We ran DFT (PBE) on Mg<sub>2</sub>PrNi<sub>9</sub> (space group R-3m, No. 166) and found that its unit-cell volume (hexagonal axes, Z = 3) is 489.6 Å³.
When CeNi<sub>2</sub>P<sub>2</sub> (space group I4/mmm, No. 139) is calculated with PET-OMat-S (machine-learned potential), the volume of the conventional unit cell (10 atoms) is 146.2 Å³.
When In<sub>16</sub>Ga<sub>15</sub>Si<sub>2</sub>P<sub>31</sub> (space group P1, No. 1) is calculated with r2SCANh, the volume of the unit cell is 1457 Å³ and the number of atoms in the cell is 64.
When ZrPdIn (space group P6<sub>3</sub>/mmc, No. 194) is calculated with vdW-DF3-opt2, the cell volume V is 112.7 Å³ and the number of formula units Z is 2.
When CuCo<sub>7</sub> (space group P-6m2, No. 187) is calculated with r2SCAN meta-GGA, the conventional cell volume is 86.05 Å³ and the number of formula units Z is 1.
When Y<sub>2</sub>Mn<sub>2</sub>GaSi (space group P4mm, No. 99) is calculated with r2SCAN meta-GGA, the unit cell volume is 120.2 Å³, the number of atoms in the cell is 6 and the volume per atom is 20.04 Å³.
We ran r2SCAN meta-GGA on α-PbO2-type GeO<sub>2</sub> and found that its unit cell volume (12 atoms) is 109.5 Å³.
We ran r2SCAN+rVV10 on Rb<sub>2</sub>LiPbBr<sub>5</sub> (space group Cmc2<sub>1</sub>, No. 36) and found that its volume of the conventional unit cell is 1196 Å³ and its number of atoms in the cell is 36.
We ran r2SCAN meta-GGA on RaLaCuO<sub>2</sub>(BO<sub>3</sub>) (space group P4bm, No. 100) and found that its unit cell volume (18 atoms) is 241.0 Å³.
When RbSrBi (space group Pnma, No. 62) is calculated with r2SCAN meta-GGA, the cell volume is 531.4 Å³ and the number of formula units Z is 4.
We ran r2SCAN meta-GGA on AlB2-type YB<sub>2</sub> and found that its unit cell volume is 36.45 Å³, its number of atoms in the cell is 3 and its volume per atom is 12.15 Å³.
When MnCoSi (space group P6<sub>3</sub>/mmc, No. 194) is calculated with r2SCAN meta-GGA (remark: doubtful), the unit-cell volume (Z = 2) is 70.57 Å³ and the volume per atom is 11.76 Å³.
When Cu<sub>2</sub>InGa<sub>2</sub> (space group P6<sub>3</sub>/mmc, No. 194) is calculated with r2SCAN meta-GGA, the unit cell volume (Z = 2) is 170.0 Å³.
When BaCdAsF (space group P4/nmm, No. 129) is calculated with r2SCAN meta-GGA, the unit cell volume is 187.7 Å³ and the number of atoms in the cell is 8.
We ran r2SCAN+D3(BJ)-ATM on LiCaBi (space group Pnma, No. 62) and found that its unit cell volume (Z = 4) is 305.1 Å³.
When wurtzite ZnS (space group P63mc) is calculated with PET-OMAD-S (machine-learned potential), the conventional cell volume is 76.90 Å³, the number of formula units Z is 2 and the volume per atom is 19.23 Å³.
When TeO<sub>2</sub> (space group P2<sub>1</sub>/c, No. 14) is calculated with r2SCAN meta-GGA, the conventional cell volume is 192.6 Å³, the number of formula units Z is 4 and the volume per atom is 16.05 Å³.
When Cr3Si-type Nb<sub>3</sub>Rh is calculated with r2SCAN meta-GGA, the volume of the unit cell (8 atoms) is 136.4 Å³ and the volume per atom is 17.05 Å³.
We ran SevenNet-0 (machine-learned potential) on Co<sub>3</sub>Al (space group P-3m1, No. 164) and found that its unit-cell volume is 47.05 Å³ and its number of atoms in the cell is 4.
We ran r2SCAN meta-GGA on HfZrMo<sub>2</sub>Si<sub>2</sub> (space group I4mm, No. 107) and found that its unit cell volume is 203.5 Å³ and its number of formula units Z is 2.
When Ti<sub>3</sub>Ga<sub>2</sub>Al (space group C2/c, No. 15) is calculated with r2SCAN meta-GGA, the unit cell volume is 379.4 Å³, the number of atoms in the cell is 24 and the volume per atom is 15.81 Å³.
When Pd<sub>2</sub>AuBi<sub>4</sub> (space group R-3m, No. 166) is calculated with MACE-MPA-0 (machine-learned potential), the unit cell volume (hexagonal axes, 21 atoms) is 540.9 Å³.
We ran HSE06 hybrid DFT on TiGeP₂O (space group No. 9) and found that its volume of the conventional unit cell (Z = 4) is 418.4 Å³.
We ran PET-OMAD-S (machine-learned potential) on HgZnS<sub>2</sub> (space group R3m, No. 160) and found that its conventional cell volume (hexagonal axes, 12 atoms) is 265.2 Å³.
When Cu2HgSnSeTe3 (space group Cm) is calculated with DFT (PBEsol), the unit cell volume is 449.4 Å³, the number of formula units Z is 2 and the volume per atom is 28.09 Å³.
When SrSi<sub>2</sub> (space group P4<sub>1</sub>32, No. 213) is calculated with WC, the unit cell volume (12 atoms) is 274.9 Å³ and the volume per atom is 22.91 Å³.
When ScZrSnN (space group P-3m1, No. 164) is calculated with PET-OMAD-S (machine-learned potential), the cell volume is 133.0 Å³ and the number of atoms in the cell is 8.
When SrMgRu<sub>2</sub>Ge<sub>2</sub> (space group P4mm, No. 99) is calculated with r2SCAN meta-GGA, the unit-cell volume (Z = 1) is 122.3 Å³ and the volume per atom is 20.38 Å³.
When Ta<sub>2</sub>Nb<sub>2</sub>CN<sub>3</sub> (space group Pmm2, No. 25) is calculated with vdW-DF-cx, the unit cell volume is 87.24 Å³ and the number of formula units Z is 1.
We ran r2SCAN+rVV10 on NiGaSbS4 (space group P3m1) and found that its unit cell volume (Z = 1) is 141.6 Å³.
When Ra<sub>2</sub>HgBi<sub>2</sub> (space group Cmc2<sub>1</sub>, No. 36) is calculated with r2SCAN+rVV10, the unit cell volume is 840.8 Å³ and the number of atoms in the cell is 20.
We ran MACE-MPA-0+D3(BJ) (machine-learned potential) on MgSe (space group P4/nmm, No. 129) (remark: doubtful: it relaxed to a cell whose proportions differ from the given one's by over 8%) and found that its unit-cell volume (Z = 2) is 89.45 Å³.